{"formula": "Ba3CaMo2O9", "sg": "C2, no. 5", "xc": "r2SCAN+U and HSE06", "largest longitudinal e [C/m²]": 1.13, "largest longitudinal d [pC/N]": 5.3, "largest shear d [pC/N]": 9.1, "size of hydrostatic d [pC/N]": 7.7, "largest longitudinal g [mV m/N]": 20.0, "largest thickness coupling k2 [%]": 2.1}
{"formula": "Cu2ZnSiSeS3", "sg": "Cm, no. 8", "xc": "DFT (r2SCAN)", "largest longitudinal e [C/m²]": 0.13, "largest longitudinal d [pC/N]": 1.2, "largest shear d [pC/N]": 2.2, "size of hydrostatic d [pC/N]": 0.5, "largest longitudinal g [mV m/N]": 15.1, "largest thickness coupling k2 [%]": 0.1}
{"formula": "Hf2Se3S3", "sg": "Pm", "xc": "r2SCAN+rVV10 and r2SCAN", "largest longitudinal e [C/m²]": 0.23, "largest longitudinal d [pC/N]": 2.6, "largest shear d [pC/N]": 3.4, "size of hydrostatic d [pC/N]": 1.8, "largest longitudinal g [mV m/N]": 28.0, "largest thickness coupling k2 [%]": 0.6}
{"formula": "ScAlN2", "sg": "Pmc21", "xc": "DFT (r2SCAN)", "largest longitudinal e [C/m²]": 3.20, "largest longitudinal d [pC/N]": 70.4, "largest shear d [pC/N]": 78.1, "size of hydrostatic d [pC/N]": 21.4, "largest longitudinal g [mV m/N]": 175, "largest thickness coupling k2 [%]": 34.1}
{"formula": "SrAlGeH", "sg": "P3m1, no. 156", "xc": "DFT (r2SCAN)", "largest longitudinal e [C/m²]": 0.60, "largest longitudinal d [pC/N]": 8.4, "largest shear d [pC/N]": 7.9, "size of hydrostatic d [pC/N]": 8.2, "largest longitudinal g [mV m/N]": 52.8, "largest thickness coupling k2 [%]": 3.1}
{"formula": "CuMnInTe3", "sg": "Cm, no. 8", "xc": "r2SCAN+rVV10 and PBEsol+U", "largest longitudinal e [C/m²]": 0.08, "largest longitudinal d [pC/N]": 1.7, "largest shear d [pC/N]": 3.4, "size of hydrostatic d [pC/N]": 0.5, "largest longitudinal g [mV m/N]": 15.0, "largest thickness coupling k2 [%]": 0.1}
{"formula": "AgInTeSe", "sg": "I212121, no. 24", "xc": "r2SCAN+rVV10 and r2SCAN", "largest longitudinal e [C/m²]": 0.19, "largest longitudinal d [pC/N]": 5.3, "largest shear d [pC/N]": 11.8, "size of hydrostatic d [pC/N]": 0.0, "largest longitudinal g [mV m/N]": 49.9, "largest thickness coupling k2 [%]": 0.5}
{"formula": "TeS2", "sg": "C2, no. 5", "xc": "r2SCAN+rVV10 and r2SCAN", "largest longitudinal e [C/m²]": 1.46, "largest longitudinal d [pC/N]": 116, "largest shear d [pC/N]": 157, "size of hydrostatic d [pC/N]": 37.1, "largest longitudinal g [mV m/N]": 426, "largest thickness coupling k2 [%]": 47.1}
{"formula": "Zn2SiSe4", "sg": "I-42m, no. 121", "xc": "DFT (r2SCAN)", "largest longitudinal e [C/m²]": 0.08, "largest longitudinal d [pC/N]": 1.3, "largest shear d [pC/N]": 3.9, "size of hydrostatic d [pC/N]": 0.0, "largest longitudinal g [mV m/N]": 15.9, "largest thickness coupling k2 [%]": 0.1}
{"formula": "PtSnS", "sg": "Pca21, no. 29", "xc": "DFT (r2SCAN)", "largest longitudinal e [C/m²]": 0.23, "largest longitudinal d [pC/N]": 1.6, "largest shear d [pC/N]": 2.9, "size of hydrostatic d [pC/N]": 0.6, "largest longitudinal g [mV m/N]": 7.6, "largest thickness coupling k2 [%]": 0.1}
{"formula": "Ga2Te3", "sg": "I41md, no. 109", "xc": "r2SCAN+rVV10 and r2SCAN", "largest longitudinal e [C/m²]": 0.09, "largest longitudinal d [pC/N]": 2.2, "largest shear d [pC/N]": 4.9, "size of hydrostatic d [pC/N]": 1.9, "largest longitudinal g [mV m/N]": 26.6, "largest thickness coupling k2 [%]": 0.3}
{"formula": "Mg4Te3S", "sg": "Pmn21, no. 31", "xc": "r2SCAN+rVV10 and r2SCAN", "largest longitudinal e [C/m²]": 0.36, "largest longitudinal d [pC/N]": 9.1, "largest shear d [pC/N]": 12.9, "size of hydrostatic d [pC/N]": 0.4, "largest longitudinal g [mV m/N]": 127, "largest thickness coupling k2 [%]": 2.8}